{"formula": "triclinic LiH4IO6·H2O", "sg": "P-1", "xc": "r²SCAN+rVV10", "elastic constant C24 [GPa]": 6.9, "elastic constant C25 [GPa]": -5.9, "elastic constant C26 [GPa]": 3.0, "elastic constant C34 [GPa]": 7.6, "elastic constant C35 [GPa]": -8.0, "elastic constant C36 [GPa]": 5.9}
{"formula": "kesterite SnZnAg2S4", "xc": "r2SCAN", "square root of the per-axis mean-square displacement (MSD) of Ag at 0 K [Å]": 0.056, "square root of the per-axis mean-square displacement (MSD) of Zn at 0 K [Å]": 0.051, "square root of the per-axis mean-square displacement (MSD) of Sn at 0 K [Å]": 0.040, "square root of the per-axis mean-square displacement (MSD) of S at 0 K [Å]": 0.054}
{"formula": "tetragonal Sc2Sr2BaO6", "sg": "I4/mmm", "case": "n-type conduction", "xc": "r²SCAN+SOC", "(PF/τ)_max (300 K) [×10¹⁰ W/(m K² s)]": 5.8, "(PF/τ)_max (600 K) [×10¹⁰ W/(m K² s)]": 12, "(PF/τ)_max (900 K) [×10¹⁰ W/(m K² s)]": 17}
{"formula": "orthorhombic Si2CN4", "sg": "Aea2", "case": "v_N, 8b (0.03, 0.09, 0.06)", "xc": "DD-RSH-CAM", "remark": "further charges may be stable", "emission linewidth at 300 K for hole capture by the 0 charge state [eV]": 0.90}
{"formula": "zinc blende LaN", "xc": "HSE06", "calculated VBM–CBM gap [eV]": 2.17}
{"formula": "ZrS2", "sg": "R-3m", "xc": "vdW-DF2", "calculated direct band gap [eV]": 1.477}
{"formula": "Al/Ge junction, Al(001) on Ge(001), with substitutional N on the Ge site at the interface", "case": "1.55×10¹⁴ cm⁻²", "xc": "r2SCAN", "remark": "another sort of site lies lower; an idealized interface; this method failed its lab check", "n-type SBH [eV]": 0.19, "barrier height for hole injection from the contact [eV]": 0.16}
{"formula": "Cr2NiB2", "sg": "Immm", "case": "at 600 K", "xc": "r2SCAN", "grain-interior phonon thermal conductivity parallel to a at 100 nm grain size [W/m·K]": 10, "grain-interior phonon thermal conductivity parallel to b at 100 nm grain size [W/m·K]": 10, "lattice contribution to the thermal conductivity along c within one grain of size 100 nm [W/m·K]": 9.3}
{"formula": "tetragonal Ga3Pt4Y2Ge", "sg": "P-4m2", "xc": "r2SCAN", "real relative permittivity (n² − k²) at 633 nm": -3.5, "imaginary part of the dielectric constant at a wavelength of 633 nm": 17}
{"formula": "monoclinic Sc2GeTe4", "sg": "C2/m", "xc": "r²SCAN+rVV10", "electron effective mass in a direction tilted 3 degrees from the a axis [m0]": 0.23, "conduction-band effective mass along b [m0]": 0.43, "electron effective mass along a direction 3° from the reciprocal axis c* [m0]": 0.54}
{"formula": "CaScZn4", "sg": "Pmmm", "case": "+2% biaxial strain in the (001) plane", "xc": "PBEsol", "minimum optical phonon frequency ω_min at the Γ point (imaginary modes negative) [cm-1]": 84.97}
{"formula": "tetragonal GaMg3Ba4", "sg": "P4/mmm", "xc": "r2SCAN", "imaginary part of the interband dielectric function at 3 eV": 6.2, "imaginary part of the interband dielectric function at 5 eV": 2.2}
{"formula": "monoclinic AuLiCl4", "sg": "C2/c", "xc": "r2SCAN", "B/G ratio": 1.69, "speed of sound (longitudinal) [km/s]": 2.19, "transverse wave speed c_T [km/s]": 1.26, "v_m [km/s]": 1.40, "T_D [K]": 142, "κ_ph,min [W/m·K]": 0.30}
{"formula": "tetragonal Ra(OH)Br·2H2O", "sg": "P4/nmm", "xc": "r²SCAN+rVV10 shifted to the HSE06 gap", "static refractive index n(0)": 1.69, "high-frequency dielectric constant": 2.87, "n at 589 nm": 1.71, "long-wavelength birefringence": 0.028, "birefringence at 589 nm": 0.031, "Abbe's number": 52}
{"formula": "Sc3Ir4Al", "sg": "Pmmm", "case": "(011) surface, ending in half a plane of ScIr over IrAl", "xc": "r2SCAN", "work function φ [eV]": 3.47}
{"formula": "FeRh(110) [Pm-3m] on a SrHg(100) [Pm-3m] substrate", "xc": "r²SCAN+rVV10", "ideal work of separation (W_sep) [J/m^2]": 2.24, "shortest nearest-neighbour distance across the interface [Å]": 2.60, "CPD [eV]": 0.904}
{"formula": "YBaCuFeO5", "sg": "P4mm", "xc": "LDA", "remark": "not the ground state", "magnetization M [Bohr magnetons per atom]": 0.49}
{"formula": "tetragonal Pd12Mn3Ti", "sg": "P4/mmm", "xc": "r2SCAN", "G-modulus [GPa]": 62.2, "Young's modulus [GPa]": 166, "Poisson ratio": 0.34, "volumetric mass density [g/cc]": 10.4, "bulk modulus under hydrostatic loading [GPa]": 169, "universal anisotropy": 1.2}
{"formula": "MgVRuRh", "sg": "F-43m", "xc": "r2SCAN", "average Bader volume of Mg [Å³]": 4.7, "average Bader volume of V [Å³]": 9.8, "average Bader volume of Ru [Å³]": 20.3, "average Bader volume of Rh [Å³]": 20.3}
{"formula": "orthorhombic FeCuLiO4", "sg": "Imma", "xc": "r²SCAN+U", "heat of formation [eV atom⁻¹]": -1.33}
{"formula": "hexagonal Sn3Ta2Ti4C4", "sg": "P63/mmc", "xc": "r2SCAN", "atomic volume [Å3/atom]": 14.4}
{"formula": "orthorhombic Sn5Mg2", "sg": "Pmmn", "xc": "r2SCAN", "CIELAB lightness": 91, "CIELAB red-green coordinate a*": 1, "CIELAB yellow-blue coordinate b*": 0.00, "chroma C*": 1}
{"formula": "trigonal TaTi2Mg6O5N4", "sg": "P-3m1", "xc": "r²SCAN, from the optical spectrum", "conduction-electron plasma energy [eV]": 3.36}
{"formula": "orthorhombic Ba2RbSbO5", "sg": "Immm", "xc": "r²SCAN+SOC", "VB spin splitting [meV]": 0.00, "VB spin-splitting coefficient α [eV Å]": 0.00, "SOC-induced conduction-band spin splitting [meV]": 0.00, "spin-splitting parameter α of the conduction band [eV Å]": 0.00}